Calculated properties

* ordered Hg0.5Cd0.5S (Pna21): r2SCAN+rVV10 with HSE06 band edges n type limit below conduction band -0.56 eV